Computed values

Within RPBE, GaInO3 (R3m) (remark: doubtful: it relaxed to a cell whose proportions differ from the given one's by over 8%) is found to have a volume of the conventional unit cell (hexagonal axes) of 205.6 Å³ and a number of atoms in the cell of 15.

Within PBEsol, rock-salt LiBr (Fm-3m) is found to have a volume of the conventional unit cell (8 atoms) of 158.3 Å³.

Within r2SCAN, AgCO2 (silver oxalate) (P21/c) is found to have a volume of the conventional unit cell (16 atoms) of 194.6 Å³.

SnCdZn2O4 (Pm) was studied in MACE-MPA-0 (machine-learned potential), where its volume of the conventional unit cell equals 117.4 Å³, its number of atoms in the cell equals 8 and its volume per atom equals 14.67 Å³.

Within r2SCAN+SOC, zinc-blende mercury telluride is found to have a volume of the conventional unit cell (8 atoms) of 283.1 Å³ and a volume per atom of 35.39 Å³.

Within r2SCAN, MnFe2CoBe8 (P-4m2) is found to have a volume of the conventional unit cell of 104.8 Å³ and a number of formula units Z of 1.

Within r2SCAN+U, Li2MnF4 (P4322) is found to have a volume of the conventional unit cell (28 atoms) of 304.1 Å³ and a volume per atom of 10.86 Å³.

Pt6Bi2As (C2/m) was studied in r2SCAN, where its volume of the conventional unit cell equals 333.5 Å³ and its number of formula units Z equals 2.

SrRu2Se6 (P-31m) was studied in LDA, where its volume of the conventional unit cell equals 201.0 Å³, its number of formula units Z equals 1 and its volume per atom equals 22.34 Å³.

Within r2SCAN+rVV10, Tl6SeI4 (thallium selenoiodide) (P4/mnc) is found to have a volume of the conventional unit cell (Z = 2) of 807.6 Å³.

Within LDA, Zr3InC (Pm-3m) is found to have a volume of the conventional unit cell of 90.12 Å³, a number of atoms in the cell of 5 and a volume per atom of 18.02 Å³.

Sr2SnTe5 (Cm) was studied in r2SCAN, where its volume of the conventional unit cell equals 582.3 Å³, its number of formula units Z equals 2 and its volume per atom equals 36.39 Å³.

Sr4CoN3 (C2/m) was studied in r2SCAN, where its volume of the conventional unit cell equals 701.4 Å³ and its number of atoms in the cell equals 32.

Within PBEsol, YbPt5 (Cm) is found to have a volume of the conventional unit cell (12 atoms) of 200.0 Å³.

Within r2SCAN, PdIrO4 (P2/m) is found to have a volume of the conventional unit cell (6 atoms) of 64.08 Å³.

Within r2SCAN, NiAgCu5 (R3m) is found to have a volume of the conventional unit cell (hexagonal axes, 21 atoms) of 256.4 Å³ and a volume per atom of 12.21 Å³.

Within r2SCAN, Sr2Rh (Pnma) is found to have a volume of the conventional unit cell (Z = 4) of 360.7 Å³ and a volume per atom of 30.06 Å³.

Within r2SCAN+U, Li4Ni3Sn5O16 (P1) is found to have a volume of the conventional unit cell (28 atoms) of 305.5 Å³ and a volume per atom of 10.91 Å³.

Within PBEsol, B2 ReAl is found to have a volume of the conventional unit cell (Z = 1) of 28.03 Å³ and a volume per atom of 14.01 Å³.

Within PBE, LiSr3SbO6 (R-3c) is found to have a volume of the conventional unit cell (hexagonal axes, Z = 6) of 956.6 Å³.

MgTi3Co4 (Im-3m) was studied in r2SCAN, where its volume of the conventional unit cell (Z = 2) equals 211.5 Å³ and its volume per atom equals 13.22 Å³.

Within PBEsol, MnCo5P (P4/mmm) is found to have a volume of the conventional unit cell of 73.56 Å³ and a number of formula units Z of 1.

rock-salt strontium telluride (Fm-3m) was studied in PET-OMat-S (machine-learned potential), where its volume of the conventional unit cell equals 304.3 Å³ and its number of formula units Z equals 4.

SrMg2In (F-43m) was studied in LDA, where its volume of the conventional unit cell equals 401.9 Å³ and its number of formula units Z equals 4.